Computed values

## MgCrPuO6 (space group P2_1/c)
DFT-r2SCAN results
total spin moment per formula unit: 0.00 μB

## Mg12Hf11CrB47C (space group Cm)
DFT-r2SCAN results
total spin moment per formula unit: 0.00 μB

## Ni3Cd (space group Pmm2)
DFT-HSE06 results
remark: another spin order may be lower
total spin moment per formula unit: 2.10 μB

## CaLaNi (space group Cmcm)
DFT-r2SCAN results
total spin moment per formula unit: 0.00 μB

## Y3Fe5O12 garnet
r2SCAN+U results
total spin moment per formula unit: 5.0 μB

## Ta3GaGe5 (space group C2)
DFT-r2SCAN results
total spin moment per formula unit: 0.00 μB

## Hf6MnCo5 (space group Cmmm)
DFT-r2SCAN results
total spin moment per formula unit: 4.21 μB

## Sr3CoMnO7 (space group I4mm)
DFT-r2SCAN results
remark: the magnetic order is undecided
total spin moment per formula unit: 0.00 μB

## Ba2CaRuFe2O9 (space group P-3m1)
DFT-PBEsol results
remark: another spin order may be lower
total spin moment per formula unit: 9.84 μB

## NiPo (space group P6_3/mmc)
DFT-r2SCAN results
total spin moment per formula unit: 0.00 μB

## PbCu2MnCl6 (space group R-3)
r2SCAN+U results
total spin moment per formula unit: 0.00 μB

## ScGaAlN3 (space group Cc)
DFT-r2SCAN results
total spin moment per formula unit: 0.00 μB

## ScTi4N5 (space group C2/m)
DFT-r2SCAN results
total spin moment per formula unit: 0.00 μB

## CoNi5 (space group P-6m2)
DFT-PBEsol results
total spin moment per formula unit: 4.94 μB

## EuZnSe2 (space group Pnma)
PBE+U results
total spin moment per formula unit: 0.00 μB

## MnTe2 (space group P63/mmc)
DFT (LDA) results
remark: another spin order may be lower
total spin moment per formula unit: 1.21 μB

## La3Cr2N6 (space group I4/mmm)
DFT-r2SCAN results
total spin moment per formula unit: 0.00 μB

## CaV2O4 (space group P1)
r2SCAN+U results
total spin moment per formula unit: 2.67 μB

## Fe3Co (space group Cmmm)
DFT (LDA) results
total spin moment per formula unit: 8.83 μB

## brannerite UTi2O6
DFT-r2SCAN results
total spin moment per formula unit: 2.00 μB

## Hf2ZrN4 (space group Cmcm)
r2SCAN+rVV10 results
total spin moment per formula unit: 0.00 μB

## KTiS2 (space group R-3m)
DFT-PBE results
remark: other calculations of this phase find no net moment
total spin moment per formula unit: 0.95 μB

## Li2UBr6 (space group P-31c)
r2SCAN+rVV10 results
total spin moment per formula unit: 2.00 μB

## Ni3V4O6F6 (space group C2)
DFT-r2SCAN results
remark: another spin order may be lower
total spin moment per formula unit: 1.99 μB